DFT results

r2SCAN+rVV10 predicts that YbOBr (space group P4/nmm) has a 5d orbital population per Yb atom (occupied states) of 1.2, a centroid of the occupied Yb 5d PDOS (E_VBM = 0) of -2.94 eV, a 4f orbital population per Yb atom (occupied states) of 13.1, a centroid of the occupied Yb 4f PDOS (E_VBM = 0) of -1.73 eV, a 2p orbital population per O atom (occupied states) of 4.9 and a centroid of the occupied O 2p PDOS (E_VBM = 0) of -2.56 eV.